Computed values

We ran hybrid DFT (HSE06) on the magnesium-magnesium pair (Mg_{B}–Mg_{B}) in zinc-blende boron nitride (remark: shallow levels aren't counted) and found that its highest charge state in which the defect is stable is 0 e and its minimum stable charge is -2 e. When La2Pd3AuAs4 (P-4m2) is calculated with DFT (r2SCAN), the theoretical E_gap is 0.00 eV. When MgLaSn (No. 139) is calculated with DFT-PBEsol, the volume is 27.9 Å³/atom. We ran DFT (r2SCAN) on BaCa2Mg2Sn2 (No. 166) and found that its hyperbolic spectral bandwidth Δ(ħω) is 0.00 eV and its mean imaginary dielectric constant ε₂ due to interband transitions at wavelengths of 800 to 2500 nm is 9.7. When AlSnSe (No. 166) is calculated with r2SCAN+rVV10, the product of resistivity and electron mean free path along the least favourable axis is 221 ×10⁻¹⁶ Ω m². When SrPtGa3 (No. 63) is calculated with DFT (r2SCAN), the ⟨q_Bader⟩(Sr) is 1.39 e, the ⟨q_Bader⟩(Pt) is -1.36 e and the ⟨q_Bader⟩(Ga) is -0.01 e. In the lab, unstrained YSi (Cmcm) shows a band gap of 0 eV (metallic, no gap). We ran DFT (r2SCAN) on CrB-type yttrium monosilicide (+0.75% shear strain between [001] and [010]) and found that its theoretical E_gap is 0.00 eV. We ran TM on Al2In2N2PAs (Pmm2) (+2% biaxial strain in the (100) plane, other dimensions held) and found that its near-Fermi-level density of states (DOS, window half-width ≈ 0.2 eV) is 0.231 states/eV per atom, its E_strain is 9.079 meV per atom and its average in-plane normal stress (+ tensile, − compressive) is 4.029 GPa. We ran DFT (r2SCAN) on Pd4CuAg4 (No. 139) and found that its ħω_p is 5.92 eV, its RMS Fermi velocity is 8.45 ×10⁵ m/s, its ρλ is 12.2 ×10⁻¹⁶ Ω m², its lowest Drude plasma frequency is 5.83 eV, its maximum plasma frequency is 5.96 eV and its ρ × λ (best axis) is 12.0 ×10⁻¹⁶ Ω m². We ran DFT (r2SCAN) on HgCd4SeTe4 (No. 160) and found that its lowest q = 0 optical phonon frequency ν_opt (minus sign if imaginary) is 17.86 cm-1. When Tl3W4O12 (Im-3m) is calculated with DFT (r2SCAN), the modulus of rigidity is 125 GPa and the E is 318 GPa. We ran DFT (r2SCAN) on TiRhCuAl (No. 216) and found that its formation energy is -0.68 eV/atom. When InAl4P4As (No. 82) is calculated with TASK, the hole effective mass (harmonic mean over directions) is 0.355 m0. We ran DFT (r2SCAN) on Hf6IrAs2 (P-62m) (remark: metallic, and in good metals electrons carry most of the heat) and found that its Pugh's ratio B/G is 1.84, its speed of longitudinal sound waves is 4.37 km s⁻¹, its shear-wave speed c_s is 2.45 km s⁻¹, its mean sound speed is 2.73 km s⁻¹, its θ_D is 303 K and its amorphous limit of the lattice thermal conductivity is 0.72 W m-1 K-1. When Ca2ZnPN (No. 11) is calculated with DFT (r2SCAN), the average on-site force constant of Ca is 100 N/m, the average on-site force constant of Zn is 157 N/m, the average on-site force constant of P is 118 N/m and the average on-site force constant of N is 160 N/m. We ran HSEsol+SOC on ordered Hf0.75Ti0.25S2 (No. 166) and found that its theoretical E_gap is 1.24 eV. When ordered Mg0.25Zn0.75S (No. 121) (at 600 K) is calculated with DFT (r2SCAN), the phonon frequency below which 50% of the heat is carried is 47 cm-1 and the phonon frequency below which 90% of the heat is carried is 85 cm-1. When LaMgPdGe2 (No. 119) is calculated with DFT (r2SCAN), the superconducting transition temperature for μ* = 0.10 is 0.00 K and the superconducting transition temperature for μ* = 0.16 is 0.00 K. We ran hybrid DFT (HSE06) on selenium incorporated on the arsenic sublattice (Se_{As}) in Ti2Ir2BiAs (No. 6) (site 1b at 0.62 0.5 0.39) (remark: further charges may be stable) and found that its (+/0) thermodynamic transition level above the valence band edge is 1.15 eV and its (+/0) thermodynamic transition level below the conduction band edge is 0.10 eV. We ran DFT-PBEsol on Ba2YS3 (P-3m1) and found that its near-Fermi-level density of states (DOS, window half-width ≈ 0.2 eV) is 0.285 states/eV per atom, its isotropic shear modulus μ (Hill approximation) is 35.16 GPa, its modulus of elasticity (Hill average) is 88.66 GPa, its C11 is 100.6 GPa, its C12 is 30.95 GPa and its C13 is 47.50 GPa. When Ba3Cu6SiGe2 (No. 12) (C2/m order with 67% unlike pairs) is calculated with hybrid DFT (HSE06), the theoretical E_gap is 0.00 eV. We ran HSE06 + SOC on hole carriers in RuAsP (No. 31) and found that its 900 K Seebeck coefficient when doped to 1e+18 carriers per cubic centimeter is 624 μV K⁻¹, its 900 K Seebeck coefficient when doped to 1e+19 carriers per cubic centimeter is 498 μV K⁻¹, its 900 K Seebeck coefficient when doped to 1e+20 carriers per cubic centimeter is 310 μV K⁻¹ and its 900 K Seebeck coefficient when doped to 1e+21 carriers per cubic centimeter is 160 μV K⁻¹. When rhombohedral LiPb(01-12)/wurtz-stannite AgCd2GaS4(100) is calculated with r2SCAN+rVV10, the shortest interatomic distance across the interface is 2.39 angstrom and the interface dipole (ID) is -0.80 eV. We ran HSE06 + SOC on electron carriers in BaSnS2 (No. 14) and found that its 600 K Seebeck coefficient when doped to 1e+18 carriers per cubic centimeter is -625 μV K⁻¹, its 600 K Seebeck coefficient when doped to 1e+19 carriers per cubic centimeter is -427 μV K⁻¹, its 600 K Seebeck coefficient when doped to 1e+20 carriers per cubic centimeter is -237 μV K⁻¹ and its 600 K Seebeck coefficient when doped to 1e+21 carriers per cubic centimeter is -80 μV K⁻¹. We ran DFT (r2SCAN) on sodium bis(oxalate)borate (NaBC4O8) (No. 63) and found that its Na rms displacement from equilibrium along a, ⟨u_a²⟩^(1/2), at 298 K is 0.230 angstrom, its square root of the b-axis mean-square displacement of Na at 298 K is 0.116 angstrom, its √⟨u_c²⟩ of Na at 298 K is 0.159 angstrom, its B rms displacement from equilibrium along a, ⟨u_a²⟩^(1/2), at 298 K is 0.139 angstrom, its square root of the b-axis mean-square displacement of B at 298 K is 0.096 angstrom and its √⟨u_c²⟩ of B at 298 K is 0.121 angstrom. When YCrGeO5 (No. 55) is calculated with r2SCAN+U shifted to the HSE06 gap, the n_a(589 nm) is 1.97, the refractive index along the b axis at 589 nm is 2.04 and the refractive index along the c axis at 589 nm is 2.03. When InVF4 (No. 15) is calculated with r2SCAN+U, the avg. Bader vol. (In) is 25.8 Å3, the avg. Bader vol. (V) is 7.8 Å3 and the avg. Bader vol. (F) is 13.8 Å3. When ZrSi2 on ZnSe(110) is calculated with r2SCAN with HSE06 band edges (remark: this method failed a lab check: a barrier's change between two contacts on one III–V crystal; this method failed a lab check: a barrier's change between two nitrides or other such compounds on Si or Ge), the electron barrier height is 0.75 eV and the hole barrier height is 1.54 eV. When a neutral N-on-C antisite in Hf2ZrC2N (P-3m1) (24-atom cell, from the pure elements) is calculated with hybrid DFT (HSE06) (remark: doubtful: it includes the strain energy of another functional's geometry), the E_f is -1.61 eV. When ordered Si0.5Sn0.5 (No. 199) is calculated with DFT (r2SCAN), the volume is 24.6 Å³/atom. When the cubic MgAl2O4(110)/tetragonal InGaSb2(100) [zincblende (110)] interface is calculated with r2SCAN+rVV10 with HSE06 band edges, the valence band offset (MgAl2O4 relative to InGaSb2) is -3.63 eV and the conduction band offset (MgAl2O4 relative to InGaSb2) is 3.53 eV. When CaGaAl (P63mc) is calculated with DFT (r2SCAN), the unscreened plasma energy of the conduction electrons is 2.13 eV, the smallest principal value of unscreened ħω_p is 1.59 eV, the lowest plasmon energy is 13.15 eV, the solar-weighted absorptance of an optically thick sample is 42 %, the daylight transmission at 10 nm thickness is 12 % and the hyperbolic spectral bandwidth Δ(ħω) is 0.00 eV.